{"formula": "LuIr2", "sg": "Fd-3m, #227", "xc": "DFT (PBEsol)", "unit cell volume (24 atoms) [Å³]": 409.5}